Simulation summary

At the r2SCAN level, Bi6ScNb3O18 in P1 shows a second-order elastic constant C24 of -2.6 GPa, a second-order elastic constant C25 of -2.6 GPa, a second-order elastic constant C26 of 2.5 GPa, a second-order elastic constant C34 of -1.2 GPa, a second-order elastic constant C35 of 0.3 GPa and a second-order elastic constant C36 of 3.7 GPa.
According to r2SCAN+U, CaV2(P2O7)2 in P-1, No. 2 has a second-order elastic constant C11 of 159 GPa, a second-order elastic constant C12 of 53.9 GPa, a second-order elastic constant C13 of 54.6 GPa, a second-order elastic constant C22 of 192 GPa, a second-order elastic constant C23 of 58.5 GPa and a second-order elastic constant C33 of 123 GPa.